Formula & Symmetry & Theory & Unscreened plasma frequency [eV] & Root-mean-square Fermi velocity [×10⁵ m/s] & ρ·λ [×10⁻¹⁶ Ω m²] & Smallest intraband plasma frequency [eV] & Largest principal value of ωp [eV] & ρλ product along the best axis [×10⁻¹⁶ Ω m²] \\
\hline
Ba2SrZn2Ga2 & R-3m & r2SCAN+rVV10 & 2.26 & 3.41 & 36.1 & 1.94 & 2.40 & 32.5 \\